With r2SCAN+rVV10, we obtain for the Sn(100)–Sr-terminated SrZrO3(101) interface an interfacial separation of 2.81 Å.
Calculations on ZnMnO2 in Pna2_1 with r2SCAN+U yield an elastic tensor component C11 of 173 GPa, an elastic tensor component C12 of 115 GPa, an elastic tensor component C13 of 105 GPa, an elastic tensor component C22 of 180 GPa, an elastic tensor component C23 of 111 GPa and an elastic tensor component C33 of 188 GPa.
Calculations on Ca4Mg3Al in P4/mmm with DFT-r2SCAN yield an occupation n_3p per Al atom of 3.1 and a centroid of the occupied Al 3p PDOS (E_F = 0) of -1.33 eV.
Calculations on C18H16Cl2N4O2S2 in P-1 with r2SCAN+rVV10 yield an occupation n_2p per C atom of 2.6, a C 2p-band center vs. VBM (occupied states) of -5.44 eV, an occupation n_1s per H atom of 0.6, a H 1s-band center vs. VBM (occupied states) of -6.37 eV, an occupation n_2p per O atom of 4.6 and an O 2p-band center vs. VBM (occupied states) of -3.70 eV.
With DFT-r2SCAN, we obtain for KZn2ScO4 in R-3m a theoretical energy gap of 2.8 eV.
With DFT-r2SCAN, we obtain for ScZr2Fe4Ge4 in Immm a V_zz at the Sc nucleus of -1.07 ×10²¹ V/m², a η of the EFG at Sc of 0.20, a magnitude of the Sc quadrupole coupling constant of 5.70 MHz, a highest nuclear quadrupole resonance frequency of scandium of 1.22 MHz, a V_zz at the Zr nucleus of -5.36 ×10²¹ V/m² and a η of the EFG at Zr of 0.16.
Calculations on 2H-GaP (+1.5% isotropic strain within the (11-20) plane) with DFT-r2SCAN yield an ε_⊥ (normal to the (11-20) plane) of -0.696 %.
Calculations on SrInIrO6 in P-31c with DFT-r2SCAN yield a mean atomic volume of 15 Å³/atom.
With DFT-r2SCAN, we obtain for Mg3Pd6Cu in P2_1/m a minimum magnesium–palladium bond distance d_min of 2.57 Å, a minimum palladium–copper bond distance d_min of 2.57 Å and a shortest Pd–Pd bond length of 2.71 Å.
With r2SCAN with HSE06 band edges, we obtain for Tm_Ca in Ca2ZnN2 in I4/mmm (in the growth regime where the defect forms most readily) (remark: further charges may be stable) a defect formation energy of the +1 charge state for E_F at the valence band edge of -0.47 eV and a defect formation energy of the 0 charge state for E_F at the valence band edge of 1.00 eV.
With DFT-r2SCAN, we obtain for Ca5Pd2Sb in I4/mcm a DOS at the Fermi level (SOC included) of 0.46 per eV per atom.
Calculations on T′-phase La2CuO4 with PBEsol+DMFT yield a largest persistent d-electron local moment in the paramagnet of 0.166 Bohr magnetons, a maximum instantaneous local moment of a d shell of 0.741 Bohr magnetons and a quasiparticle mass renormalization of 1.537.